Compound & Symmetry & Theory & Remark & net spin moment [μB/atom] \\
\hline
LuCdIn & P-62m & r2SCAN & - & 0.00 \\
LiTiIr$_2$ & I4/mmm, tetragonal & r2SCAN & - & 0.00 \\
Cd3MnTe4 & Pmm2 & r2SCAN+rVV10 & - & 0.00 \\
Nb3AsCl6 & P-6 & r2SCAN+rVV10 & - & 0.00 \\
MnTi$_2$O$_4$ & Cmcm, orthorhombic & r2SCAN+U & - & 0.00 \\
CeCr$_3$Re$_4$O$_{12}$ & Im$\bar{3}$, cubic & r2SCAN+U & the magnetic order is undecided & 0.24 \\
Na3AuPb4 & P-42m & r2SCAN+rVV10 & - & 0.00 \\
NbV$_2$N & C222$_1$, orthorhombic & PBEsol & - & 0.00 \\